Calculated properties

| Compound | Method | Remark | Electron barrier [eV] | Hole barrier [eV] |
|---|---|---|---|---|
| Pt/O-terminated diamond (001) | r2SCAN with HSE06 band edges | this method failed its lab check | 2.02 | 3.28 |